r²SCAN run on ZrHfO4 in P4/mmm finished: unit cell volume = 65.31 Å³, number of formula units Z = 1
rSCAN run on Ti2SiGe in P-6m2, No. 187 finished: unit cell volume = 69.64 Å³, number of formula units Z = 1, volume per atom = 17.41 Å³
rev-vdW-DF2 run on WBiI in P-6m2 finished: unit cell volume (Z = 2) = 152.7 Å³, volume per atom = 25.45 Å³
GGA-PBEsol run on Pb2ZrSnO6 in I4/m, No. 87 finished: unit cell volume = 274.0 Å³, number of formula units Z = 2